crystal, space group, system, functional, result
ordered YCuGe0.5Si0.5, No. 187, -, r2SCAN meta-GGA, plasma frequency 2.65 eV; rms Fermi velocity 3.63 ×10⁵ m/s; resistivity times mean free path 32.7 ×10⁻¹⁶ Ω m²; lowest plasma frequency 1.60 eV; highest plasma frequency 3.04 eV; resistivity times mean free path along best axis 25.5 ×10⁻¹⁶ Ω m²
YAl3O6, No. 15, -, r2SCAN meta-GGA, percent change of axes for 1 percent of volume (a) 0.32; percent change of axes for 1 percent of volume (b) 0.39; percent change of axes for 1 percent of volume (c) 0.33
ordered Cd2Sn0.5Ge0.5O4, No. 12, "under biaxial strain of +1.5% in the (010) plane, other dimensions fixed", GGA-PBEsol, "energy relative to the unstrained cell 5.730 meV/atom; mean in-plane stress, positive in tension 4.465 GPa"
MgAl2S4, No. 166, electron transport, HSE06 + spin-orbit coupling, highest power factor over relaxation time (300 K) 24 ×10¹⁰ W/(m K² s); highest power factor over relaxation time (600 K) 66 ×10¹⁰ W/(m K² s); highest power factor over relaxation time (900 K) 110 ×10¹⁰ W/(m K² s)
scheelite-type NaTcO4, -, -, r2SCAN meta-GGA, nearest neighbours (Tc–O) 1.72 Å; nearest neighbours (Na–O) 2.51 Å
Ba2CoSi2O7, P-421m, "Ni substituting for Co, 1 in 4", PBEsol+DMFT, largest lasting moment of a d shell in the paramagnet 2.879 μB; largest instantaneous moment of a d shell 2.901 μB
BaIrAlO6, No. 149, -, r2SCAN meta-GGA, lattice constant a 5.101 Å; lattice constant c 5.697 Å; density 5.854 g/cm³; mean distance to the nearest neighbour 1.982 Å
Zr5CuSb3, No. 193, -, r2SCAN meta-GGA, permittivity at 633 nm (ε1) 4.2; permittivity at 633 nm (ε2) 19
Al4SnO7, No. 31, Al on the Sn site, DD-RSH-CAM, transition level above valence band (+1/0) 4.16 eV; transition level below conduction band (+1/0) 2.06 eV; transition level above valence band (0/-1) 5.42 eV; transition level below conduction band (0/-1) 0.80 eV
chalcopyrite LiGaTe2, I-42d, at 300 K, r2SCAN+rVV10, lattice thermal conductivity 5.9 W/(m K); isotopically pure lattice thermal conductivity 6.1 W/(m K); lattice thermal conductivity in 100 nm grains 3.0 W/(m K); lattice thermal diffusivity 4.5 mm²/s; isochoric heat capacity 1.31 MJ/(m³ K); heat capacity weighted anharmonic linewidth percent of frequency 1.0
CaLa3Co, Pm-3m, -, r2SCAN meta-GGA, states at the Fermi level 1.22 per eV per atom
MgCdZnO3, No. 156, -, r2SCAN meta-GGA, formation energy -1.89 eV/atom
VCu2Au, No. 57, -, r2SCAN meta-GGA, largest atomic moment 1.59 μB; magnetisation 0.00 T; size of the spin polarisation at Fermi level 0.00 %
LaPd6As4, No. 187, -, r2SCAN meta-GGA, permittivity at 633 nm (ε1) -1.9; permittivity at 633 nm (ε2) 12
ScMg5Cu6, Cmmm, -, r2SCAN meta-GGA, states at the Fermi level per eV per atom of its element (Sc 3d) 1.06; states at the Fermi level per eV per atom of its element (Cu 3d) 0.067
Ca2Pd4AlSn3, P-4m2, -, r2SCAN meta-GGA, field gradient Vzz (Ca) 0.78 ×10²¹ V/m²; field gradient's asymmetry (Ca) 0.49; quadrupole coupling size (Ca) 0.767 MHz; highest NQR line (Ca) 0.160 MHz; field gradient Vzz (Al) -0.87 ×10²¹ V/m²; field gradient's asymmetry (Al) 0.00